Simulation summary

[HSE06] AlB6O18Sr6Y (space group R-3), carriers: electrons: HSE06 electron effective mass along the lightest direction = 0.52 m_e, effective mass m* of electrons along the axis of largest mass from the HSE06 hybrid functional = 0.52 m_e, conduction-band DOS effective mass from HSE06 = 0.51 m_e, assured m*_DOS,e (HSE06) = 0.51 m_e, Nv*K* (electrons, HSE06) = 1, assured electron Fermi-surface complexity factor Nv*K* at the HSE06 level = 1